Pt₄Si (space group No. 129); PBEsol; unit cell volume 151.8 Å³; number of formula units Z 2